Calculated properties

compound; space group; theory; result
trigonal Ge8SiC7; P3m1; rev-vdW-DF2; "unit cell volume 220.3 Å³; number of atoms in the cell 16"
stannite-type Cu2CdSnS4; -; r²SCAN; unit cell volume (Z = 2) 338.2 Å³
cubic perovskite KBiO3; -; r²SCAN; unit cell volume (Z = 1) 73.85 Å³
orthorhombic Ni3Ga2As; Pnma; r²SCAN; "unit cell volume 319.2 Å³; number of formula units Z 4"
SmBiTe3; R3m; r2SCAN+rVV10; "unit cell volume (hexagonal axes) 529.2 Å³; number of formula units Z 3"
hexagonal CdS; -; PET-OMAD-S (machine-learned potential); "unit cell volume (4 atoms) 99.01 Å³; volume per atom 24.75 Å³"
Cd3Zn3Se3TeS2; Cm; revPBE; "unit cell volume 658.4 Å³; number of atoms in the cell 24"
trigonal Mo4SSe3Te4; P3m1; PET-OMat-S+D3(BJ) (machine-learned potential); "unit cell volume 259.1 Å³; number of formula units Z 1"